Computed values

ZrSnPtS6 (P3m1) (+1.5% shear deformation between [11-20] and [1-100]) was studied in PET-MAD-S 1.6+D3(BJ) (machine-learned potential), where its softest optical mode frequency at q = 0 (negative if unstable) equals 27.70 cm^-1.
TiZr2S2Se4 (C2/m) (+1.5% isotropic strain within the (010) plane) was studied in GFN1-xTB (tight binding) (remark: doubtful: it relaxed to a cell whose proportions differ from the given one's by over 8%), where its softest optical mode frequency at q = 0 (negative if unstable) equals 45.96 cm^-1.
Zr6AuBi2 (P-62m) was studied in DFT (PBEsol), where its softest optical mode frequency at q = 0 (negative if unstable) equals 76.26 cm^-1.
ordered Sn0.125Ge0.125Si0.75 (Pmm2) (P = 1 GPa) was studied in PET-OMAD-S (machine-learned potential), where its softest optical mode frequency at q = 0 (negative if unstable) equals 60.83 cm^-1.